When Rb2LiAgPo2 [P-4m2, No. 115] is calculated with r2SCAN+rVV10, the incompressibility is 21 GPa.
We ran DFT (PBE) on BiVO4 [Cmcm] and found that its formation energy from the elements is -1.80 eV per atom.
When CuTlInGa3 [P4/nmm, No. 129] is calculated with r2SCAN meta-GGA, the ω_log (r2SCAN) is 5.9 meV, the clean-limit London penetration depth (r2SCAN) is 40 nm, the intrinsic coherence length ξ0 from r²SCAN is 251 nm, the relative spread of the superconducting gap Δk across the Fermi surface in r2SCAN is 46 % and the r2SCAN product λ⟨ω²⟩ of EPC constant and mean square phonon frequency is 91 meV².
When Rb3AgSn4 [Pmmn, No. 59] is calculated with r2SCAN+rVV10, the electron density-of-states effective mass is 0.75 m₀, the electron effective mass in the lightest direction is 0.35 m₀, the effective electron mass mn* in the direction of largest mass is 0.87 m₀, the energy separation to the next conduction band at the CBM is 0.00 eV, the hole density-of-states effective mass is 1.49 m₀ and the smallest principal effective mass of holes is 0.23 m₀.
We ran DFT (PBE) on SrMoN2 [P6_3/mmc, No. 194] and found that its calculated density is 7.04 g/cm³, its atomisation energy per atom is 5.23 eV per atom and its density of states at the Fermi energy is 0.04 per eV per atom.
We ran r2SCAN+U on Cr3V16O20 [C2/m] and found that its calculated density is 5.27 g/cm³ and its ΔE vs. competing phases is 73 meV atom⁻¹.
We ran DFT (PBE) on Zr2Ir2Si [C2/c, No. 15] and found that its calculated density is 11.36 g/cm³, its atomisation energy per atom is 7.25 eV per atom and its density of states at the Fermi energy is 0.59 per eV per atom.
We ran G0W0@r2SCAN on NaLi4InO4 [P2/m] (start: r²SCAN) and found that its smallest vertical quasi-particle gap at the G₀W₀ level with an r²SCAN reference is 5.84 eV and its lowest direct bandgap relative to the fundamental bandgap (one-shot GW from r2SCAN) is 0.10 eV.
We ran r2SCAN meta-GGA on MoRe3P2 [Pmn2_1, No. 31] and found that its calculated density is 14.37 g/cm³, its ΔE vs. competing phases is 73 meV atom⁻¹, its atomisation energy per atom is 6.15 eV per atom and its density of states at the Fermi energy is 0.47 per eV per atom.
We ran r2SCAN meta-GGA on CuTl2 [I4/mcm] and found that its calculated density is 11.85 g/cm³, its ΔE vs. competing phases is 190 meV atom⁻¹, its atomisation energy per atom is 2.50 eV per atom and its density of states at the Fermi energy is 0.40 per eV per atom.
We ran r2SCAN meta-GGA on CsLi3F4 [P-62c, No. 190] and found that its calculated density is 3.11 g/cm³, its ΔE vs. competing phases is 44 meV atom⁻¹ and its atomisation energy per atom is 4.17 eV per atom.
We ran PET-OMAD, anharmonic (SCPH), static frequency at 300 K (on a structure that the potential relaxed and DFT didn't) on CsRbI2 [R-3m, No. 166] (temperature: 300) and found that its static frequency of the lowest-lying zone-centre optic mode at 300 K by SCPH with a machine-learning interatomic potential is 40 cm^-1.